Simulation summary

r2SCAN meta-GGA run on Zr2PbC in P63/mmc finished: volume of the unit cell = 149.4 Å³, number of formula units Z = 2
DFT-LDA run on cubic CuSbF6 in Fm-3m finished: volume of the conventional unit cell = 495.7 Å³, number of formula units Z = 4, volume per atom = 15.49 Å³
PET-MAD-S 1.6 (machine-learned potential) run on trigonal Hg2STe in P3m1 finished: volume of the unit cell = 245.5 Å³, number of formula units Z = 2
SevenNet-0 (machine-learned potential) run on orthorhombic TeSiO4 in Cmmm finished: unit cell volume (12 atoms) = 133.7 Å³